A missing Y atom in a-O-Y (40 at.% Y, balance O) (averaged over sites) was studied in HSE (remark: this method failed its lab check; a learned potential made the glass), where its effective U for charge state -2 equals -0.45 eV. Within HSE, an O self-interstitial in a-O-Hf-Si-N (18.2 at.% Hf, 18.2 at.% Si and 18.2 at.% N, balance O) (averaged over sites) (remark: this method failed its lab check in oxides; a learned potential made the glass) is found to have an effective U for charge state 0 of 1.46 eV and an effective U for charge state -1 of -0.97 eV.